Calculated properties

TlCdInI5Br [P1] by DFT-PBEsol => cell volume 353.1 Å³, number of atoms in the cell 9
Y2La4O9 [C2/m] by PET-OMat-S (machine-learned potential) => volume of the conventional unit cell (Z = 2) 468.7 Å³, volume per atom 15.62 Å³
Hf6WSb2 [P-62m] by DFT-r2SCAN => volume of the conventional unit cell (9 atoms) 193.0 Å³
NiPt3Ge2Si2 [Pm] by DFT-PBE => unit-cell volume 123.5 Å³, number of formula units Z 1
Ge3SiO8 [P21/c] by DFT-r2SCAN => volume of the conventional unit cell (24 atoms) 213.8 Å³
ZnCdSSe [R3m] by DFT-PBE => conventional cell volume (hexagonal axes) 300.0 Å³, number of formula units Z 3
WCrB8 [Pmn2_1] by DFT-r2SCAN => unit-cell volume 159.9 Å³, number of formula units Z 2
ordered ZnS0.5Se0.5 [R3m] by Stillinger-Weber (force field) => cell volume (hexagonal axes) 257.2 Å³, number of atoms in the cell 12